Calculated properties

| formula | space group | functional | result |
|---|---|---|---|
| EuBO$_3$ | P2$_1$2$_1$2$_1$, no. 19 | DFT (r2SCAN) | volume of the conventional unit cell (Z = 4) 215.0 Å³; volume per atom 10.75 Å³ |
| Ti$_3$Ru$_2$Ga$_3$ | P$\bar{6}$2m, no. 189 | DFT (r2SCAN) | volume of the conventional unit cell (8 atoms) 124.8 Å³ |
| Cr3Si-type Mo$_3$Pt | - | DFT (r2SCAN) | volume of the conventional unit cell 123.9 Å³; number of atoms in the cell 8; volume per atom 15.48 Å³ |
| ThFeAl | P$\bar{6}$2m, no. 189 | DFT (r2SCAN) | volume of the conventional unit cell (9 atoms) 179.7 Å³ |
| Sm2Sn2O7 | P21/c | DFT (r2SCAN) | volume of the conventional unit cell 599.3 Å³; number of atoms in the cell 44; volume per atom 13.62 Å³ |
| Y3C2 | R-3m | PET-OMAD-S (machine-learned potential) | volume of the conventional unit cell (hexagonal axes, Z = 3) 314.1 Å³ |
| Sc$_4$ZrFe$_5$ | P4/mmm, no. 123 | DFT-PBEsol | volume of the conventional unit cell 147.7 Å³; number of atoms in the cell 10 |
| La$_3$CoTe | P6$_3$/m, no. 176 | r2SCAN+rVV10 | volume of the conventional unit cell 286.5 Å³; number of atoms in the cell 10 |
| TiMo$_5$ | P4/mmm, no. 123 | DFT-PBE | volume of the conventional unit cell 94.90 Å³; number of atoms in the cell 6; volume per atom 15.82 Å³ |
| Ti$_2$Rh | I4/mmm, no. 139 | DFT (r2SCAN) | volume of the conventional unit cell 91.20 Å³; number of formula units Z 2 |
| Ba$_3$CuIn | C2/m, no. 12 | DFT (r2SCAN) | volume of the conventional unit cell 862.8 Å³; number of atoms in the cell 20; volume per atom 43.14 Å³ |
| Ge$_2$Te$_3$ | C2/m, no. 12 | r2SCAN+U+rVV10 | volume of the conventional unit cell 705.8 Å³; number of atoms in the cell 20; volume per atom 35.29 Å³ |